rhombohedral Ga4Bi3As [R3m, #160]; HSE06 hybrid DFT; calculated Eg 0.00 eV
tetragonal Sc5RhPd4 [P4/mmm, #123]; r2SCAN meta-GGA; DOS near EF (about ±0.4 eV) 0.626 states/eV per atom
CsPaAt6 [R-3m]; r²SCAN+rVV10; E_f -0.99 eV per atom
AlN; r2SCAN meta-GGA; lowest Γ-point phonon frequency excluding acoustic modes (imaginary reported as negative) 249.6 cm⁻¹; average ε∞ 4.201; long-wavelength refractive index n∞ averaged over polarisation directions 2.050; birefringence (ne − no) 0.047 [lab value: electronic permittivity 4.6, refractive index 2.15 (wurtzite, 300 K, infrared)]
rhombohedral Sr3ScRhO6 [R-3c, #167], at 300 K; r2SCAN meta-GGA; lattice contribution to the thermal conductivity 6.9 W m-1 K-1; κ_lat without phonon-isotope scattering 6.9 W m-1 K-1; lattice contribution to the thermal conductivity with 100 nm grains 5.1 W m-1 K-1; lattice thermal diffusivity 2.8 mm²/s; CV 2.49 MJ/(m³ K); heat-capacity-weighted anharmonic linewidth (% of frequency) 1.4
monoclinic FeC6O4Cl2·3H2O [C2/c, #15]; r²SCAN+U+rVV10; mean net atomic charge of Fe from Bader analysis 1.59 e; mean net atomic charge of H from Bader analysis 0.64 e; mean net atomic charge of C from Bader analysis 0.62 e; mean net atomic charge of O from Bader analysis -1.24 e; mean net atomic charge of Cl from Bader analysis -0.22 e
triclinic CuIBr3 [P-1, #2]; HSE06 hybrid DFT; calculated Eg 1.15 eV
orthorhombic Ti3GeO8 [C222, #21], p-type carriers; r²SCAN + spin-orbit coupling; (S²σ/τ)_max at T = 300 K 14 ×10¹⁰ W/(m K² s); (S²σ/τ)_max at T = 600 K 36 ×10¹⁰ W/(m K² s); (S²σ/τ)_max at T = 900 K 53 ×10¹⁰ W/(m K² s)
orthorhombic LaAu4Al [Cmmm, #65]; r2SCAN meta-GGA; Re(ε) at 633 nm -9.6; imaginary relative permittivity (2nk) at 633 nm 11
trigonal Ru3Co2Ni [P3m1, #156], (11-20) facet, 3.9 Å film; DFT (PBEsol); DOS near EF (about ±0.2 eV) 1.339 states/eV per atom; spin polarization around the Fermi energy -23.48 %; largest local magnetic moment (spin contribution) 1.940 μB
tetragonal Pt2Cu2Be [I4/mmm, #139], (001) facet; r2SCAN meta-GGA; r²SCAN adsorption energy of H2O -0.44 eV; r²SCAN adsorption energy of NH3 -0.72 eV; r²SCAN relative adsorption energy ΔΔE_ads(H2O − NH3) 0.28 eV
orthorhombic WRuAg2 [Amm2, #38]; DFT (PBEsol); lowest Γ-point phonon frequency excluding acoustic modes (imaginary reported as negative) 60.66 cm⁻¹; λe-ph 0.666; electron mean free path at 300 K 2.112 nm
monoclinic RbCmW2O8 [C2/c, #15]; r2SCAN meta-GGA; hole effective mass at 6 degrees from the crystallographic a direction 13 m₀; hole effective mass along the b axis 19 m₀; effective hole mass along a direction tilted 6° from the normal to the a–b plane 36 m₀
orthorhombic K3GdGe3O8(OH)2 [Pnma, #62]; r2SCAN meta-GGA; E_f -2.08 eV per atom
tetragonal La2Pt4CuSi3 [P-4m2, #115]; r2SCAN meta-GGA; unscreened plasma frequency 4.27 eV; root-mean-square Fermi velocity 5.85 ×10⁵ m/s; ρλ 16.3 ×10⁻¹⁶ Ω m²; smallest principal plasma frequency 2.52 eV; ωp,max 4.91 eV; resistivity–mean free path product along the best axis 12.1 ×10⁻¹⁶ Ω m²
hexagonal CaCu2Ga [P63/mmc, #194]; r2SCAN meta-GGA; ħω_p (intraband, unscreened) 6.39 eV; minimum unscreened ħω_p over polarizations 3.46 eV; lowest volume plasmon energy Ep 3.38 eV; width of the transparent region above the plasmon frequency 0.00 eV; Q_LSP (−ε′/ε″) at 633 nm 1.5; opaque-surface solar absorptance α_sol 31 %
tetragonal TaPt8 [I4/mmm, #139]; r2SCAN meta-GGA; absorptive part ε2 of the interband dielectric function averaged from 800 to 2500 nm 49
tetragonal RhGa2 [I4/mcm, #140]; MS-B86bl; E_f -0.50 eV per atom
tetragonal HfZrGa2 [I41md, #109], (110) facet, 4.1 Å film; DFT-LDA; DOS near EF (about ±0.2 eV) 1.127 states/eV per atom
ZnMnIrO6 [P-31c], at 600 K; r²SCAN+U; third-order anharmonic force in classically sampled thermal configurations as a percent of the harmonic force 19; four-phonon percentage of the total scattering rate of heat-carrying phonons 13; percentage of κ_lat carried by phonon coherences 10
cubic Mg3CdTe4 [P-43m, #215]; r²SCAN+rVV10 and r²SCAN; centre wavenumber of the strongest Raman band 127 cm⁻¹; percentage of the total Raman spectral area in the strongest line 77; absolute Raman efficiency of the dominant peak 130 ×10⁻⁹ per cm per sr; summed Raman efficiency ΣS_i (all peaks) 170 ×10⁻⁹ per cm per sr; orientationally averaged clamped-ion permittivity 5.49
cubic Cs2TlAlCl6 [Fm-3m, #225], -0.75% biaxial strain in the (111) plane; DFT (PBEsol); harmonic average of the effective mass of holes over crystal directions 1.168 m₀; ΔE vs. the undeformed cell 0.274 meV per atom; average in-plane stress (tensile positive) -0.155 GPa
tetragonal La2Hf2O5Se2 [I4/mmm, #139], at 600 K; r2SCAN meta-GGA; phonon frequency below which 50% of the heat is carried 61 cm⁻¹; phonon frequency below which 90% of the heat is carried 273 cm⁻¹
tetragonal BaSr2Zn [P4/mmm, #123]; r2SCAN meta-GGA; 5p orbital population per Ba atom (occupied states) 6.0; normalized first moment of the occupied Ba 5p projected density of states about EF -14.67 eV; 3d orbital population per Zn atom (occupied states) 10; normalized first moment of the occupied Zn 3d projected density of states about EF -7.14 eV
tetragonal K3Cd2Cl7 [I4/mmm, #139]; r²SCAN+D3(BJ); atomic volume 28.4 Å³ per atom
monoclinic Ba2Ni2Ga3 [C2/m, #12]; r2SCAN meta-GGA; electronic density of states at the Fermi level N(EF) 0.58 per eV per atom
ZnIn2SnO6 [R3]; r2SCAN meta-GGA; bulk elastic modulus 166 GPa
rhombohedral LiCa2AgCl6 [R3, #146], -1% biaxial strain in the (0001) plane; DFT (PBEsol) (remark: doubtful); harmonic average of the effective mass of holes over crystal directions 3.602 m₀
orthorhombic Sr4SnSe2S3 [Imm2, #44]; r2SCAN meta-GGA; atomic volume 28.6 Å³ per atom
Na2MgSi5O12 [P2/c], O vacancy, site 4g at 0.32 0.02 0.62; r²SCAN with HSE06 band edges; no-phonon line energy for hole trapping by the defect in charge state -1 6.17 eV; relaxation energy for hole capture in charge state -1 1.45 eV; mean phonon energy ħω for hole capture at q = -1 76 meV; lower-bound estimate of the Huang–Rhys parameter S for hole trapping in charge state -1 18.9; classical barrier height Eb for nonradiative h⁺ capture at q = -1 3.86 eV; emission peak energy for radiative hole capture in charge state -1 4.73 eV
monoclinic V9MoW [Cm, #8], at 4.5 GPa; SG4; DOS near EF (about ±0.4 eV) 1.331 states/eV per atom
orthorhombic Dy2S3 [Pnma, #62]; HSEsol (remark: 4f levels left out); calculated smallest direct gap 1.33 eV [lab value: band gap 1.77 eV (orthorhombic)]